First-principles data

| Crystal | Symmetry | Method | Minimum optical phonon frequency ω_min at the Γ point (imaginary modes negative) [1/cm] | Average electronic part of the relative permittivity | Direction-averaged n(0) | Birefringence Δn (ne − no) |
|---|---|---|---|---|---|---|
| LiSbF₆ (lithium hexafluoroantimonate(V)) | Fm3̄m | r2SCAN+D3(BJ)-ATM | -57.24 | 1.871 | 1.368 | 0.000 |